r2SCAN+U run on KLaPuCl6 (potassium lanthanum plutonium chloride) [No. 163] finished: net magnetic moment μ = 0.67 Bohr magnetons per atom
MACE-MPA-0 (machine-learned potential) run on W-Fe-Co compound W3FeCo4 [No. 139], constrained to the Cr3FeCo4 lattice finished: bulk elastic modulus = 549 GPa
r2SCAN+rVV10 with HSE06 band edges run on Bi2S3 (100) grown on Si (110) finished: valence-band edge of Bi2S3 above that of Si = -1.47 eV, conduction-band edge of Bi2S3 above that of Si = -0.960 eV
r2SCAN+rVV10 run on C14H22CoN4O10 [No. 2] finished: Curie–Weiss temperature = -1.3 K
r2SCAN+rVV10 run on Ba-Cu-Bi compound BaCuBi [No. 194] finished: barium 5d density of states at the Fermi energy per eV per barium atom = 0.075, copper 3d density of states at the Fermi energy per eV per copper atom = 0.003, bismuth 6s density of states at the Fermi energy per eV per bismuth atom = 0.00, bismuth 6p density of states at the Fermi energy per eV per bismuth atom = 0.013
r2SCAN+U run on UNb2O7 [Cmcm] finished: U local moment = 1.66 μB
r²SCAN run on YGe2 (yttrium germanide) [No. 63] finished: bulk elastic modulus = 79 GPa
r2SCAN+rVV10 run on Ga3Te3I [No. 62] finished: formation energy per atom = -0.47 eV/atom
r²SCAN run on InAl7N2P6 [No. 25], uniaxial strain ε = +2.4% along [010] finished: unit-cell parameter a = 3.711 Å, unit cell dimension b = 7.635 Å, c = 10.30 Å, mass density = 2.944 g cm⁻³, nearest-neighbor distance averaged over all atoms = 2.181 Å, shortest Al–X distance (X in the first shell) = 1.997 Å
HSE run on ScSbSe3(0 0 1) slab [No. 11], terminated by Se over Se and Sb, from the bulk band edges finished: surface electron affinity (EA) = 4.36 eV
r²SCAN run on MgIrAs (magnesium iridium arsenide) [No. 62] finished: reflectance (λ = 450 nm) = 42 %, reflectance (λ = 550 nm) = 40 %, reflectance (λ = 633 nm) = 45 %, reflectance (λ = 650 nm) = 47 %
r2SCAN+rVV10 run on Hg·NH3 [Aem2] finished: density of states at the Fermi energy = 0.052 per eV per atom
r2SCAN+rVV10 run on NdSb (100)/Sr3BiN (100) interface (remark: this method failed a lab check: work of separation) finished: interface separation energy = 1.01 J/m²
r²SCAN run on BiCdSbO6 [No. 149] finished: mass density = 7.38 g cm⁻³, formation energy with respect to competing phases = 69 meV/atom, cohesive energy = 3.79 eV/atom
r²SCAN run on KBa2RhH8 (potassium barium rhodium hydride) [No. 164] finished: potassium electric field gradient (V_zz) = -0.39 ×10²¹ V/m², asymmetry parameter η of the K EFG tensor = 0.00, magnitude of e²qQ/h at the K site = 0.564 MHz, maximum potassium nuclear quadrupole resonance (NQR) frequency = 0.282 MHz, barium electric field gradient (V_zz) = 0.21 ×10²¹ V/m², asymmetry parameter η of the Ba EFG tensor = 0.00
r²SCAN run on TiIrSi (titanium iridium silicide) [No. 62] finished: bulk elastic modulus = 226 GPa
r2SCAN+rVV10 shifted to the HSE06 gap run on C12H13BF2O4 [No. 2] finished: principal refractive index at 589 nm (axis inclined 54° to c) = 1.49, refractive index at 589 nm for light polarized at 31° to a = 1.77, principal refractive index at 589 nm (axis inclined 37° to c) = 2.24
r2SCAN+rVV10 run on (H3O)2SnF6·2H2O [P21/c] finished: calculated smallest same-k valence-to-conduction gap with SOC = 5.77 eV
r2SCAN with HSE06 band edges run on Ag10Si3S11 [No. 2], sulfur-on-silicon antisite defect, atomic position 2i: 0.3, 0.51, 0.3 (remark: further charges may be stable) finished: number of unpaired electrons in the 0 charge state = 0.00, number of unpaired electrons in the -1 charge state = 1, number of unpaired electrons in the -2 charge state = 0.00
r²SCAN run on clinoenstatite-type MgGeO3 finished: mass density = 4.43 g cm⁻³, formation energy with respect to competing phases = -8 meV/atom, cohesive energy = 5.17 eV/atom; vs experimental value: MgGeO3 (ilmenite, R-3): density = 4.97 g/cm³
r²SCAN run on Y-Pd-Ag-In compound Y3Pd2AgIn3 [No. 189] finished: wavelength of the reflectance dip = 420 nm, R at the reflectance dip = 45 %
r2SCAN+rVV10 run on HfH2 (101)/Nb2O5 (001) interface (remark: this method failed a lab check: work of separation) finished: interface separation energy = 1.47 J/m²
r2SCAN+U run on Sr2CoRhO6 [C2/m] finished: net magnetic moment μ = 0.60 Bohr magnetons per atom
AM05 run on Zr2CuAsP [P3m1], 2 + 2 superlattice finished: average DOS within approximately ±0.4 eV of the Fermi level = 0.435 states/eV per atom
r²SCAN run on Na2MnSe3 (sodium manganese selenide) [No. 12] finished: Néel point = 65 K, mean-field ordering temperature = 106 K, Curie–Weiss temperature = 57 K, energy span of the magnon dispersion = 25 meV, spin-wave velocity v_sw (maximum) = 6.3 km s⁻¹
HISS run on Ba2CoAgN (barium cobalt silver nitride) [No. 123] finished: calculated E_gap = 0.00 eV
r²SCAN run on La-Au-Al-Sn compound La2Au4Al3Sn [No. 115] finished: number of electrons in occupied 5d states per La atom = 2.2, occupied La 5d band centre relative to E_F = -2.34 eV, number of electrons in occupied 4f states per La atom = 0.2, occupied La 4f band centre relative to E_F = -1.94 eV, number of electrons in occupied 5d states per Au atom = 9.6, occupied Au 5d band centre relative to E_F = -5.34 eV
r2SCAN+rVV10 run on C9H4MnN2O4 [P21/c] finished: manganese electric field gradient (V_zz) = 4.73 ×10²¹ V/m², asymmetry parameter η of the Mn EFG tensor = 0.72, magnitude of e²qQ/h at the Mn site = 37.7 MHz, maximum manganese nuclear quadrupole resonance (NQR) frequency = 10.5 MHz
r²SCAN run on Si5O(PO4)6 [R-3] finished: formation energy per atom = -2.60 eV/atom
r2SCAN+rVV10 run on TeSe(1 1 0) slab [No. 139], terminated by TeSe over TeSe finished: shift of the outer Te atoms toward the vacuum, relative to the slab midplane = 0.08 Å, shift of the outer Se atoms toward the vacuum, relative to the slab midplane = -0.18 Å
r2SCAN+U run on Cu(VO)2(PO4)2 [P21/c] finished: mean Bader charge on copper atoms = 1.32 e, mean Bader charge on vanadium atoms = 2.23 e, mean Bader charge on phosphorus atoms = 3.90 e, mean Bader charge on oxygen atoms = -1.36 e
r2SCAN+D3(BJ) run on Sr2GeS4 [P21/m] finished: calculated E_gap = 2.82 eV